Computed values

Q: What does HISS give for HfAgSi2 in P4/nmm?
A: The volume of the conventional unit cell is 132.4 Å³ and the number of atoms in the cell is 8.

Task: estimate the HSE06 result for Pb5CdS6 in P-3m1.
Answer: volume of the conventional unit cell 305.2 Å³, number of atoms in the cell 12 and volume per atom 25.43 Å³

Task: estimate the PBEsol+D3 result for tetragonal Ga2InP3 in I-4m2.
Answer: volume of the conventional unit cell (Z = 2) 260.9 Å³

Task: estimate the r2SCAN result for monoclinic SnSi3CGe3 in Pm.
Answer: cell volume V (8 atoms) 158.8 Å³

Q: What does r2SCAN give for hexagonal W3RuCN3 in P-6m2?
A: The cell volume V (8 atoms) is 81.26 Å³.

Q: What does r2SCAN give for L21 AlVNi2?
A: The unit-cell volume is 189.6 Å³, the number of atoms in the cell is 16 and the volume per atom is 11.85 Å³.

Q: What does r2SCAN give for tetragonal Al4CuNi5 in P4/mmm?
A: The volume of the unit cell is 115.5 Å³ and the number of formula units Z is 1.

Task: estimate the HSE06+D3 result for AlB2-type uranium diboride.
Answer: cell volume (3 atoms) 31.77 Å³

Task: estimate the r2SCAN result for orthorhombic HfNd2S5 in Pnma.
Answer: unit cell volume 685.8 Å³ and number of atoms in the cell 32

Task: estimate the PBEsol result for cubic TiSrLiH6 in F-43m.
Answer: unit cell volume (Z = 4) 434.6 Å³

Task: estimate the PET-OMat-S (machine-learned potential) result for monoclinic CuNiRu2 in Cm.
Answer: cell volume V 101.3 Å³ and number of atoms in the cell 8

Task: estimate the r2SCAN+D3(BJ)-ATM result for Ba5MgS6 in C2/m.
Answer: unit cell volume (Z = 2) 723.2 Å³